Simulation summary

Formula, Space group, Case, Functional, Remark, Formation enthalpy [eV per atom]
GaAl3As3Sb, "R3m, rhombohedral", -, HSE06, -, -0.48
VMoO5F, P1, -, r²SCAN+rVV10, -, -2.34
RbSnICl2, "P21/m, monoclinic", -, r²SCAN+rVV10, -, -1.46
Li2PbIrO6, "R3, rhombohedral", -, r²SCAN, -, -1.23
HfZrCu2Sn4, "P4mm, tetragonal", -, r²SCAN, -, -0.27
ScSeBr, "Pmmn, orthorhombic", -, r²SCAN+rVV10, -, -1.96
LaV2Al20, Fd-3m, -, MS2, -, -0.23
Ta2Ni3Al, "P63/mmc, hexagonal", -, r²SCAN, -, -0.37
Fe6ScAlN, "P4/mmm, tetragonal", superlattice period 2 + 2, r²SCAN, doubtful: it includes the strain energy of another functional's geometry, -0.03
Hg6S4SeTe, "P3m1, trigonal", -, WC, doubtful: it includes the strain energy of another functional's geometry, -0.31
Ti5C4N, I4/m, -, r²SCAN, -, -1.21
GaAlS2, C2/c, -, r²SCAN+rVV10, -, -0.81
Rh2CoAl3, "P4/mmm, tetragonal", -, r²SCAN, -, -0.96
Ra2YbPuO6, "Fm-3m, cubic", -, r²SCAN+U, -, -3.25
Ag4PbSiS6, Cm, -, PBEsol, -, -0.23
NbTi2SiC4, "P3m1, trigonal", -, MACE-MPA-0 (machine-learned potential), -, -0.09
YTl2InCl6, "R3, rhombohedral", -, HSE06, -, -1.64
Ba4Nd4Zn3PtO15, "P63mc, hexagonal", -, r²SCAN, -, -2.70
BaSrZnP2, Cmc21, -, PBEsol, -, -0.96
Pb3Sb2S4Te2, "R-3m, rhombohedral", -, r²SCAN, doubtful: it includes the strain energy of another functional's geometry, -0.46
Hg4Br3Cl3I2, Fmm2, -, LDA, -, -0.72
Ca2YNpN4, "P2/m, monoclinic", -, r²SCAN, -, -1.59
NbCd3, Pm-3m, -, LDA, doubtful: it includes the strain energy of another functional's geometry, 0.11
Cd3SbI3, "Pm, monoclinic", -, SCAN, doubtful: it includes the strain energy of another functional's geometry, -0.56